Crystal & Space group & Theory & Result \\
\hline
orthorhombic Hf3Pd4Zn4 & Immm & r2SCAN meta-GGA & unit cell volume (Z = 2) 355.3 Å³; volume per atom 16.15 Å³ \\
hexagonal P4O10 & - & LAK & unit cell volume (hexagonal axes, Z = 6) 1144 Å³ \\
hexagonal CuMgO2 & P-6m2 & RPBE & cell volume 47.14 Å³; number of atoms in the cell 4; volume per atom 11.78 Å³ \\
trigonal Ag8CuIn3 & P3m1 & HISS & unit cell volume 228.2 Å³; number of atoms in the cell 12 \\
monoclinic AlGa3N4 & Pc & PET-OMat-S (machine-learned potential) & cell volume V 183.4 Å³; number of formula units Z 2 \\
Cs2Rb2BaSrTh2O8 & P2 & r2SCAN meta-GGA & unit-cell volume 337.0 Å³; number of formula units Z 1; volume per atom 21.06 Å³ \\
triclinic Mg22Ti6O27 & P-1 & r2SCAN meta-GGA & unit cell volume 523.0 Å³; number of atoms in the cell 55 \\
monoclinic SrSnS2 & Cm & GGA-PBEsol & volume of the conventional unit cell 205.8 Å³; number of formula units Z 2; volume per atom 25.73 Å³ \\
hexagonal Li4InGe & P-6m2 & PET-OMat-S (machine-learned potential) & volume of the conventional unit cell (6 atoms) 104.0 Å³ \\
tetragonal Ta4Pt5 & I4/mmm & PET-OMat-S (machine-learned potential) & unit cell volume 297.7 Å³; number of formula units Z 2; volume per atom 16.54 Å³ \\
cubic IrGe & P213 & HSE06 hybrid DFT & conventional cell volume (Z = 4) 114.6 Å³ \\
orthorhombic LiSiB6 & Imma & r2SCAN meta-GGA & volume of the conventional unit cell (Z = 8) 570.9 Å³ \\
monoclinic BaCa2O3 & C2/m & r2SCAN meta-GGA & unit cell volume (48 atoms) 772.3 Å³ \\
IrSn2 & P42/mnm & HSE06 hybrid DFT & unit cell volume (Z = 2) 147.0 Å³ \\
tetragonal Ba3Ti2O7 & I4/mmm & MACE-MPA-0 (machine-learned potential) & unit cell volume (24 atoms) 352.0 Å³ \\
Ni8Ge2B3 & Pmmn & r2SCAN meta-GGA & volume of the unit cell 255.8 Å³; number of formula units Z 2 \\
monoclinic MoNi4P & P21/m & r2SCAN meta-GGA & cell volume V (12 atoms) 135.7 Å³; volume per atom 11.31 Å³ \\
orthorhombic V2MoMn & Pmma & HSE12 & cell volume (8 atoms) 102.4 Å³ \\
rhombohedral Ni4B6O15 & R3 & PBE+U & cell volume V (hexagonal axes) 834.0 Å³; number of formula units Z 3; volume per atom 11.12 Å³ \\
monoclinic Sc2TaNbO8 & P2 & GGA-PBEsol & cell volume V (12 atoms) 138.8 Å³ \\
tetragonal Ba2Cu2Se3 & P4212 & r2SCAN meta-GGA & cell volume V 2117 Å³; number of formula units Z 10 \\
monoclinic FeIn7V8O28 & C2 & r2SCAN+U & unit cell volume 1162 Å³; number of atoms in the cell 88 \\
tetragonal Si(CN2)2 & P-4n2 & r2SCAN meta-GGA & unit cell volume 246.1 Å³; number of atoms in the cell 14 \\
Ba2NBr & P-3m1 & r2SCAN+rVV10 & unit cell volume (Z = 1) 112.1 Å³ \\